the lutetium rhodium germanide Lu2Rh3Ge (P63/mmc, no. 194) was studied in PBEsol, harmonic, at constant volume, where its constant-volume heat capacity at 298 K (PBEsol, harmonic approximation) equals 143.4 J/(mol K).

CaNdAlO4 (I4mm) was studied in PBEsol, quasi-harmonic to first order, at constant pressure, where its Cp at 300 K (PBEsol) equals 139.3 J/(mol K).